| Crystal | Symmetry | Theory | Frequency of the lowest Γ-point optical mode (negative values denote imaginary frequencies) [cm-1] |
|---|---|---|---|
| GaIn₃As₄ | #164 | SevenNet-l3i5 (machine-learned potential) | 30.49 |